DFT results

## tetragonal Y2Ru5AlSi2 (P4/mbm)
r2SCAN results
mean Bader basin volume V_Bader of Y: 13.5 Å3
mean Bader basin volume V_Bader of Ru: 20.2 Å3
mean Bader basin volume V_Bader of Al: 8.4 Å3
mean Bader basin volume V_Bader of Si: 10.5 Å3

## Lu2CoGe6 (C2/m)
r2SCAN results
density ρ: 8.58 g/cm^3
formation energy ΔEcp relative to the most competing phases: -11 meV/atom
crystal binding energy relative to isolated atoms: 4.54 eV per atom
total DOS at the Fermi energy: 0.30 per eV per atom

## rhombohedral Sc2FeZn3 (R-3m)
r2SCAN results
net magnetization: 0.32 μB per atom

## orthorhombic silicon disulfide
DSH results
calculated band gap Eg: 4.75 eV